First-principles data

1. ordered In0.5Ga0.5Se in P4/mmm: DFT (PBE) conventional cell volume (4 atoms) 95.69 Å³
2. PbGeAs2 in I-42d: HSE06+D3 conventional cell volume 390.7 Å³, number of formula units Z 4
3. hexagonal Mn3Sn: DFT (r2SCAN) conventional cell volume (Z = 2) 132.0 Å³
4. AgCuInTe3 in Cm: DFT (PBEsol) conventional cell volume (12 atoms) 355.5 Å³